First-principles data

## BaPdGeSi2 [I4mm, tetragonal], neutral Pd_Si, 45-atom simulation cell
r2SCAN+SOC results
density of states within about 0.4 eV of the Fermi energy: 0.337 states/eV per atom

## HfMo3Se2Te6 [P3m1], +2.4% uniaxial strain along [0001], other dimensions held
rev-vdW-DF2 results
density of states within about 0.4 eV of the Fermi energy: 0.289 states/eV per atom